Simulation summary

Q: What does DFT-PBE give for Li₂La₂CS₂ (R3̄m, No. 166)?
A: The density ρ is 4.33 g/cc, the decomposition energy ΔEd (compound minus competing phases) is 69 meV/atom and the crystal binding energy relative to isolated atoms is 4.85 eV atom⁻¹.

Task: estimate the DFT (r2SCAN) result for Pr4MnFe3Si4 (P-4m2).
Answer: density ρ 6.12 g/cc, decomposition energy ΔEd (compound minus competing phases) 59 meV/atom and DOS(EF) 0.76 per eV per atom

Q: What does DFT (r2SCAN) give for BeSiO₂(SO₄) (P2₁2₁2₁, No. 19)?
A: The density ρ is 2.39 g/cc, the decomposition energy ΔEd (compound minus competing phases) is 84 meV/atom and the crystal binding energy relative to isolated atoms is 5.41 eV atom⁻¹.

Task: estimate the r²SCAN+rVV10 result for K₂CuNbSe₄ (Fddd, No. 70).
Answer: density ρ 4.03 g/cc, decomposition energy ΔEd (compound minus competing phases) 8 meV/atom and crystal binding energy relative to isolated atoms 4.02 eV atom⁻¹

Task: estimate the DFT (r2SCAN) result for LiCa2Zn (Amm2).
Answer: density ρ 2.22 g/cc, decomposition energy ΔEd (compound minus competing phases) 36 meV/atom, crystal binding energy relative to isolated atoms 1.91 eV atom⁻¹ and DOS(EF) 0.71 per eV per atom

Q: What does DFT (r2SCAN) give for ZrFeBe₂ (R3̄m, No. 166)?
A: The density ρ is 5.44 g/cc, the decomposition energy ΔEd (compound minus competing phases) is 115 meV/atom, the crystal binding energy relative to isolated atoms is 4.61 eV atom⁻¹ and the DOS(EF) is 0.50 per eV per atom.

Q: What does DFT (r2SCAN) give for K₃Nb₂V₃O₁₄ (P31m, No. 157)?
A: The density ρ is 3.67 g/cc and the crystal binding energy relative to isolated atoms is 5.70 eV atom⁻¹.

Task: estimate the r²SCAN+rVV10 result for beryllium metaphosphate (I4̄2m, No. 121).
Answer: density ρ 2.04 g/cc, decomposition energy ΔEd (compound minus competing phases) 32 meV/atom and crystal binding energy relative to isolated atoms 5.63 eV atom⁻¹

Q: What does DFT (r2SCAN) give for Zr2SbP (P63/mmc)?
A: The density ρ is 6.53 g/cc, the decomposition energy ΔEd (compound minus competing phases) is -103 meV/atom, the crystal binding energy relative to isolated atoms is 5.62 eV atom⁻¹ and the DOS(EF) is 0.25 per eV per atom.

Q: What does r²SCAN+rVV10 give for CsZrSe₂ (R3̄m, No. 166)?
A: The density ρ is 5.68 g/cc, the decomposition energy ΔEd (compound minus competing phases) is 65 meV/atom, the crystal binding energy relative to isolated atoms is 4.60 eV atom⁻¹ and the DOS(EF) is 0.47 per eV per atom.

Task: estimate the r²SCAN+rVV10 result for K₂F₅ (C2/m, No. 12).
Answer: density ρ 2.54 g/cc, decomposition energy ΔEd (compound minus competing phases) 30 meV/atom and crystal binding energy relative to isolated atoms 2.69 eV atom⁻¹

Q: What does DFT (r2SCAN) give for DyAuGe (P6₃mc, No. 186)?
A: The density ρ is 11.54 g/cc, the decomposition energy ΔEd (compound minus competing phases) is -100 meV/atom and the DOS(EF) is 0.12 per eV per atom.